Simulation summary

With r²SCAN+U, we obtain for Sr3Fe2TiO9 in P-3m1 a mean atomic volume of 12 Å^3/atom.
With r2SCAN, we obtain for Hf2CuAuGa2 in #156 an EFG tensor eigenvalue V_zz for Cu of -1.13 ×10²¹ V/m², a quadrupole asymmetry parameter for copper of 0.00, a Cu NQCC (absolute value) of 6.02 MHz and a maximum copper nuclear quadrupole resonance (NQR) frequency of 3.01 MHz.
With r2SCAN, we obtain for Ni3Zn2Al8 in #65 an imaginary part of the dielectric constant due to interband transitions at 3 eV of 20 and an imaginary part of the dielectric constant due to interband transitions at 5 eV of 8.7.
Calculations on a Ge2Sb2Te5 (0001) [P-3m1]/KI (100) [Fm-3m] heterostructure with r²SCAN+rVV10 with HSE06 band edges yield a valence-band edge of Ge2Sb2Te5 above that of KI of 1.64 eV and a conduction-band edge of Ge2Sb2Te5 above that of KI of -2.74 eV.
Calculations on Sr2Ca3Sb3 in P63/mcm with r²SCAN+rVV10 yield a density ρ of 4.12 g cm⁻³.
Calculations on YAlTeO6 in #163 (T/K = 300) with r2SCAN yield a κ_L along a in a single 100 nm grain of 7.9 W m-1 K-1, a b-axis κ_ph within one 100 nm crystallite of 7.9 W m-1 K-1 and a phonon thermal conductivity in the c direction inside one 100 nm grain of 6.1 W m-1 K-1.
With r2SCAN, we obtain for Y2CoC in #71 a net magnetization of 0.0 μB per atom.
Calculations on LaYFe2Si4 in Pm with r2SCAN yield a B_0 of 97 GPa.
Calculations on MgZrNi2Sb2 in #122 (T/K = 600) with r2SCAN yield a κ_L along a in a single 100 nm grain of 3.1 W m-1 K-1, a b-axis κ_ph within one 100 nm crystallite of 3.1 W m-1 K-1 and a phonon thermal conductivity in the c direction inside one 100 nm grain of 2.9 W m-1 K-1.
Calculations on C14H18CuMo4N10O13 in P-1 with r²SCAN+rVV10 yield an elastic constant C24 of 5.4 GPa, an elastic constant C25 of 1.6 GPa, an elastic constant C26 of 6.2 GPa, an elastic constant C34 of 4.4 GPa, an elastic constant C35 of 8.2 GPa and an elastic constant C36 of -0.4 GPa.
With r²SCAN-L, we obtain for SrZrN2 in #122 (pressure: 1.5 GPa) a directionally averaged hole effective mass (harmonic mean) of 1.160 m_e.
Calculations on BaSnOTe in #62 (T/K = 600) with r²SCAN+rVV10 yield a lattice component of thermal conductivity (κ_l) of 0.58 W m-1 K-1, an isotope-pure lattice thermal conductivity (LTC) of 0.58 W m-1 K-1, a lattice thermal conductivity κ_L for 100 nm grains of 0.53 W m-1 K-1, a phonon thermal diffusivity D_ph of 0.40 mm²/s, a constant-volume heat capacity of 1.46 MJ/(m³ K) and an anharmonic linewidth/frequency (heat-capacity-weighted, %) of 6.6.